crystal	space group	theory	result
Ge3AsP2	C2/m	r2SCAN+rVV10	unit-cell volume 533.8 Å³; number of atoms in the cell 24
MgPb3S2Se2	R-3m	r²SCAN	unit-cell volume (hexagonal axes) 617.0 Å³; number of formula units Z 3
sphalerite-type CdSe	-	PET-OMat-S+D3(BJ) (machine-learned potential)	unit-cell volume 229.6 Å³; number of atoms in the cell 8
OsPS	P2_1/c	r2SCAN+rVV10	unit-cell volume 181.0 Å³; number of formula units Z 4
TlAlPAs	Cc	MACE-MPA-0 (machine-learned potential)	unit-cell volume (16 atoms) 406.3 Å³
Zn4PtIr2	Cmmm	r2SCAN+SOC	unit-cell volume (Z = 2) 210.0 Å³; volume per atom 15.00 Å³
AlYN2	R-3m	SCAN	unit-cell volume (hexagonal axes) 136.4 Å³; number of atoms in the cell 12
GaLiS2	C2	MACE-MPA-0+D3(BJ) (machine-learned potential)	unit-cell volume 151.8 Å³; number of formula units Z 2
Bi3AgPt4Sr2	P-4m2	r²SCAN	unit-cell volume 246.3 Å³; number of atoms in the cell 10; volume per atom 24.63 Å³
AlInSb2	Pmn2_1	r2SCAN+D3(BJ)+SOC	unit-cell volume 253.0 Å³; number of formula units Z 2
V5N2H4	I4/mmm	GGA-PBE	unit-cell volume 173.1 Å³; number of atoms in the cell 22
Ti3Sr2BaO9	Cmmm	GGA-PBE	unit-cell volume 374.9 Å³; number of atoms in the cell 30; volume per atom 12.50 Å³
SnSi7	P3m1	SCAN	unit-cell volume 172.8 Å³; number of formula units Z 1; volume per atom 21.61 Å³
Sn3KAs3	Pnma	r2SCAN+rVV10	unit-cell volume (28 atoms) 810.9 Å³
Rh4LaB	P6/mmm	r²SCAN	unit-cell volume (12 atoms) 187.4 Å³
SnSb	P-3m1	vdW-DF-cx	unit-cell volume 131.5 Å³; number of formula units Z 2
Au2ZnI4	I4_1/a	r2SCAN+rVV10	unit-cell volume (Z = 4) 1002 Å³
GaTe	P-3m1	r2SCAN+rVV10	unit-cell volume 121.7 Å³; number of atoms in the cell 4
tetragonal TlS	I4/mcm	PET-OMAD-S (machine-learned potential)	unit-cell volume 402.9 Å³; number of formula units Z 8; volume per atom 25.18 Å³
YZr3	P63/mmc	GGA-PBEsol	unit-cell volume (Z = 2) 193.1 Å³; volume per atom 24.14 Å³
Zn2SeTe	P3m1	r²SCAN	unit-cell volume 102.5 Å³; number of atoms in the cell 4
Sc2TiAlGe	P4mm	GGA-PBE	unit-cell volume (10 atoms) 189.6 Å³
Ga3Pd4Co	Pbam	r²SCAN	unit-cell volume 226.7 Å³; number of formula units Z 2
BiTlF4	P4/mmm	r²SCAN	unit-cell volume (Z = 1) 105.5 Å³